First-principles data

Compound  Space group  System  Functional  Binding energy from the Fermi level [eV]  Binding energy shift [eV]  Initial state part of the shift [eV]  Screening part of the shift [eV]
AlCo$_{2}$Si$_{2}$  P$\bar{3}$m1  Co 2p level, reference: CoTe2, in space group 164  DFT (r2SCAN)  778.31  0.25  0.22  0.03